Computed values

zinc blende GaAs, migration of the H interstitial, -1 charge state by RPA+ on r2SCAN's orbitals → migration energy E<sub>m</sub> for 3D transport 0.98 eV
CsRbHf4Zr4N10 (space group P2/m) by r2SCAN+rVV10 (remark: with most of the surface rearranged) → elongation of the Wulff shape 1.09
Zr<sub>5</sub>GaSn<sub>2</sub> (space group C2/c), neutral Zr monovacancy (15-fold site), pure-element reservoirs, 32-atom supercell by HSE06 (remark: doubtful: it includes the strain energy of another functional's geometry) → defect formation enthalpy ΔH<sub>f</sub> 2.9 eV
CsRbH2Cl4 (space group I422) by HISS+SOC → average electron effective mass 0.44 m₀
Rb<sub>2</sub>Be<sub>2</sub>Si<sub>6</sub>O<sub>15</sub> (space group Cmc2<sub>1</sub>) by r²SCAN → shortest Be–O distance 1.57 angstrom, shortest Si–O distance 1.58 angstrom, shortest Rb–O distance 2.77 angstrom
Zn2Sb2O7 (space group Fd-3m), no spin by r²SCAN → density 6.34 g/cc, cohesive energy per atom 4.01 eV per atom
PdCu3Al2 (space group Fddd) by r²SCAN → principal component of the electric field gradient at the palladium site 4.39 ×10²¹ V/m², electric field gradient asymmetry η at the palladium nucleus 0.34, magnitude of the Pd quadrupole coupling constant 70.0 MHz, highest nuclear quadrupole resonance frequency of palladium 20.6 MHz, principal component of the electric field gradient at the aluminum site -0.40 ×10²¹ V/m², electric field gradient asymmetry η at the aluminum nucleus 0.99
YWC<sub>2</sub> (space group Pnma) by r2SCAN+SOC (remark: The undoped crystal's own electrons and holes change the coefficient by 10 μV/K or more up to 10²¹ per cm³ at 300 K, up to 10²¹ at 600 K and up to 10²¹ at 900 K, and the second set's often at heavier doping and lower temperature too. Those values, of which some even have their sign reversed, hang on the overlap, and on giving electrons and holes the same relaxation time. r2SCAN can close a real gap. HSE06 gives these bands no gap) → S (undoped, τ ∝ 1/DOS, 300 K) 9 uV/K
MgGa<sub>2</sub>SnAs<sub>4</sub> (space group I-42m), Ga monovacancy by r2SCAN+rVV10 with HSE06 band edges (remark: further charges may be stable) → transition level ε(+/-) measured from the VBM 0.82 eV, transition level ε(+/-) measured down from the CBM 0.35 eV, transition level ε(-/2-) measured from the VBM 0.83 eV, transition level ε(-/2-) measured down from the CBM 0.34 eV, transition level ε(2-/3-) measured from the VBM 0.92 eV, transition level ε(2-/3-) measured down from the CBM 0.25 eV
KCu2Mg2V3O12 (space group C2/c) by r2SCAN+U → net magnetic moment μ 0.0 Bohr magnetons per atom
SrCaSnCl<sub>6</sub> (space group P4<sub>2</sub>nm) by r2SCAN+rVV10 → shortest Ca–Cl distance 2.73 angstrom, shortest Sn–Cl distance 2.82 angstrom, shortest Sr–Cl distance 2.86 angstrom
MFM-300(V(IV)) (C<sub>16</sub>H<sub>6</sub>O<sub>10</sub>V<sub>2</sub>) by r2SCAN+rVV10 → m*<sub>h</sub>,∥c 0.69 m₀
In7Sn3Bi2 (space group P2/m) by r²SCAN → g(E<sub>F</sub>) 0.45 per eV per atom
Ta<sub>4</sub>CSb<sub>2</sub>P (space group P-3m1) by PET-OMat-S (machine-learned potential) → incompressibility 164 GPa
SrHfO3 (space group Pnma), F on O's site, site 4c at 0.48 0.25 0.57, in the growth that favours it most by r2SCAN with HSE06 band edges (remark: further charges may be stable) → formation energy in the +1 charge state with the Fermi level at the valence band maximum -4.04 eV, formation energy in the -1 charge state with the Fermi level at the valence band maximum 7.71 eV
CaRhSi<sub>3</sub> (space group I4mm) by GGA-PBEsol → calculated bandgap 0.0 eV
Rb<sub>2</sub>NaHgF<sub>6</sub> (space group I4/m), Cs on the Rb site, 1/6 substitution by vdW-DF3-opt1 (remark: doubtful: it includes the strain energy of another functional's geometry) → substitution energy -0.1 eV
W<sub>4</sub>Si<sub>3</sub> (space group I4/mmm) by r²SCAN → E<sub>form</sub> 0.0 eV per atom
CeZr<sub>2</sub>GeO<sub>8</sub> (space group I-42m) by r2SCAN+SOC → spin-splitting energy ΔE (VB) 55 meV, conduction-band spin splitting 30 meV
rhombohedral La<sub>2</sub>NiMnO<sub>6</sub> by r2SCAN+U → first-order pressure coefficient of the electronic gap 7.4 meV/GPa, calculated dE_g/d ln V -1.32 eV, calculated change in the smallest direct energy gap per unit volumetric strain -1.73 eV, volume dependence of the magnetic moment, ∂ln m/∂ln V 0.22, bulk modulus B 179 GPa
Yb<sub>5</sub>Ni<sub>4</sub>Sn<sub>10</sub> (space group P4/mbm) by r²SCAN → Yb 5d PDOS per atom integrated over occupied states 2.0, barycentre of the filled part of the Yb 5d band referenced to the Fermi energy -3.58 eV, Yb 4f PDOS per atom integrated over occupied states 13.7, barycentre of the filled part of the Yb 4f band referenced to the Fermi energy -0.30 eV, Ni 3d PDOS per atom integrated over occupied states 8.9, barycentre of the filled part of the Ni 3d band referenced to the Fermi energy -2.01 eV
LuGa<sub>4</sub>AlP<sub>6</sub> (space group P3m1) by r²SCAN → m<sub>h</sub>* (harmonic average over directions) 0.339 m₀
BaSn3S4 (space group Pm) by r2SCAN+rVV10 → energy offset between the first and second valence bands 0.44 eV
CsTl<sub>2</sub>CaCl<sub>5</sub> (space group Immm) by r2SCAN+rVV10 → E<sub>hull</sub> 55 meV per atom, cohesive energy per atom 3.56 eV per atom, density 4.24 g/cc, formation enthalpy with spin-orbit coupling -1.939 eV per atom